Computed values

[r2SCAN] BiScO4 (space group P2/c): E_form = -2.14 eV/atom
[r2SCAN+U+rVV10] AgFe2Cl6 (space group C2): width of the fully spin-polarized energy window below the VBM = 0.02 eV, absolute difference between majority- and minority-spin CBM energies = 1.78 eV
[AM05] Sr3Ag2Sn2P4 (space group P-3m1), on the lattice of Sr3Ag2Zn2P4: density of states within about 0.4 eV of the Fermi energy = 0.193 states/eV per atom
[r2SCAN+rVV10] Ba2ZnHfS5 (space group Cmc2_1): single-axis rms displacement u_rms (Ba, 298 K) = 0.103 Å, single-axis rms displacement u_rms (Zn, 298 K) = 0.121 Å, single-axis rms displacement u_rms (Hf, 298 K) = 0.093 Å, single-axis rms displacement u_rms (S, 298 K) = 0.096 Å
[r2SCAN+U shifted to the HSE06 gap] K3CeCr2O8 (space group Cm): calculated optical absorption onset relative to Eg = 0.20 eV, energy at which direct absorption first reaches 10 per micrometre = 1.75 eV, optical absorption coefficient for vertical transitions at a wavelength of 589 nm = 24 per μm, ideal solar cell efficiency η (thickness L = 0.5 μm, direct absorption) = 23.1 %
[vdW-DF-cx] CrOCl (chromium(III) oxide chloride) (space group Pmmn): G (polycrystalline average) = 25.8 GPa, isotropic modulus of elasticity E = 62.2 GPa, isotropic Poisson ratio ν = 0.208, C11 = 139 GPa, C12 = 23.2 GPa, C13 = 8.4 GPa
[PBEsol] Rh2PdSn (space group I4/mmm): frequency of the lowest Γ-point optical mode (negative values denote imaginary frequencies) = 134.0 cm-1, phonon-limited basal-plane resistivity at 300 K = 30.59 μΩ cm, phonon resistivity ρph parallel to c at T = 300 K = 21.47 μΩ cm, electron-phonon mass enhancement parameter λ = 0.494, mean free path of electrons at 300 K = 3.938 nm
[r2SCAN] BaNiAlSi2 (space group R-3m): volume per atom = 20.1 Å³ per atom
[r2SCAN] SrTiF6 (space group Fm-3m): calculated E_gap = 5.45 eV
[r2SCAN] Li2ReI6 (space group P-31m): calculated min. direct gap = 1.07 eV
[r2SCAN] Mg2In8Sn (space group P4/mmm): energy width ΔE of the hyperbolic window = 0.00 eV, mean ε2 over 800–2500 nm (interband only, no Drude term) = 85
[r2SCAN] Ag5In (space group C2/m) (remark: metallic, and in good metals electrons carry most of the heat): ratio of bulk to shear moduli (K/G) = 3.81, compressional wave velocity = 3.61 km/s, vt = 1.59 km/s, Debye sound velocity vD = 1.79 km/s, θ_Debye = 204 K, minimum phonon thermal conductivity = 0.55 W/m-K
[r2SCAN+rVV10] Cs4LaAc3Se8 (space group R-3m): energy above the convex hull = 2 meV atom⁻¹, crystal binding energy relative to isolated atoms = 4.63 eV/atom, ρ = 5.48 g/cm^3, ΔEf with SOC = -2.097 eV/atom
[r2SCAN+D3(BJ)] C10H8Br2I2Sb2Pt (space group P-1): E_form = 0.05 eV/atom
[r2SCAN] NaHSe2 (space group P1): energy above the convex hull = 72 meV atom⁻¹, crystal binding energy relative to isolated atoms = 2.57 eV/atom, ρ = 3.25 g/cm^3
[HSE06] tetragonal cesium strontium chloride: calculated E_gap = 6.62 eV